Computed values

Compound, Space group, Functional, Unit cell volume [Å³], Number of formula units Z
hexagonal Mn3Ge, P63/mmc, r²SCAN+rVV10, 107.2, 2